Calculated properties

K2Se3 (Cmc21)
functional: PBEsol
volume of the conventional unit cell: 585.0 Å³
number of formula units Z: 4

HfZr5N3 (Cmmm)
functional: r2SCAN
volume of the conventional unit cell: 576.4 Å³
number of atoms in the cell: 36

TiSiO4 (Fmmm)
functional: PBE
volume of the conventional unit cell (Z = 8): 1030 Å³

MnCdCs2Cl6 (#123)
functional: r2SCAN+U
volume of the conventional unit cell (Z = 1): 280.1 Å³

SmMo6Se8 (R-3)
functional: r2SCAN
volume of the conventional unit cell (hexagonal axes): 936.4 Å³
number of formula units Z: 3

C13H10N4O4 (#2)
functional: r2SCAN+rVV10
volume of the conventional unit cell (62 atoms): 600.8 Å³
volume per atom: 9.690 Å³

Pd8Fe (#71)
functional: r2SCAN
volume of the conventional unit cell: 264.6 Å³
number of formula units Z: 2
volume per atom: 14.70 Å³

MgCu2Cl4 (#5)
functional: GFN1-xTB (tight binding)
volume of the conventional unit cell: 324.5 Å³
number of atoms in the cell: 14

CuPd6As (#139)
functional: PET-MAD-S 1.6 (machine-learned potential)
volume of the conventional unit cell (Z = 2): 230.5 Å³
volume per atom: 14.41 Å³

Ti2SrBaO6 (#44)
functional: MACE-MPA-0 (machine-learned potential)
volume of the conventional unit cell: 258.2 Å³
number of atoms in the cell: 20

sillimanite (Al2SiO5) (#62)
functional: r2SCAN
volume of the conventional unit cell (Z = 4): 332.2 Å³

SnHfYN3 (#8)
functional: r2SCAN+rVV10
volume of the conventional unit cell: 2599 Å³
number of atoms in the cell: 156

ordered Sn2Te2.5S0.5 (#12)
functional: r2SCAN+rVV10
volume of the conventional unit cell (20 atoms): 607.9 Å³

HgAu5Cu2 (I4/mmm)
functional: PBEsol
volume of the conventional unit cell (16 atoms): 257.4 Å³

Cu2NaSbS4 (#121)
functional: r2SCAN
volume of the conventional unit cell: 346.3 Å³
number of formula units Z: 2

Co2PdPt (#47)
functional: MACE-MPA-0 (machine-learned potential)
volume of the conventional unit cell (4 atoms): 53.95 Å³